Computed values

We ran r²SCAN on ScPd₈Te₂ (Immm) and found that its enthalpy of formation is -0.47 eV per atom.
When HfZrO₂S₂ (Pmma) is calculated with HSE06, the enthalpy of formation is -2.66 eV per atom.
We ran MS2 on Sr₃OTe₂ (P3̄m1) (remark: doubtful: it includes the strain energy of another functional's geometry) and found that its enthalpy of formation is -1.90 eV per atom.
We ran r²SCAN on In2Ga3Sb3As2 (R3m) and found that its enthalpy of formation is -0.26 eV per atom.
When BaMn₃Fe₃O₁₁ (Cmcm) is calculated with r2SCAN+U, the enthalpy of formation is -2.03 eV per atom.
When NF₃·3HF (P1) is calculated with r2SCAN+rVV10, the enthalpy of formation is -1.21 eV per atom.
When CaLa2Zn6 (P6/mmm) is calculated with r²SCAN, the enthalpy of formation is -0.35 eV per atom.
When Zr₄Pt₄SiGe₃ (Pm) is calculated with vdW-DF2 (remark: doubtful: it includes the strain energy of another functional's geometry), the enthalpy of formation is -0.73 eV per atom.